First-principles data

Mg2SSe (space group P-4m2) | r2SCAN meta-GGA | cell volume (4 atoms) 97.27 Å³
Ru2CoAl (space group P4/mmm) | PET-OMat-S (machine-learned potential) | volume of the conventional unit cell 51.74 Å³ | number of formula units Z 1 | volume per atom 12.94 Å³
Ti2Pt2GeSi (space group R3m) | rSCAN | cell volume (hexagonal axes) 309.2 Å³ | number of formula units Z 3
SrNi2Ga2 (space group I4/mmm) | r2SCAN meta-GGA | unit-cell volume (Z = 2) 181.7 Å³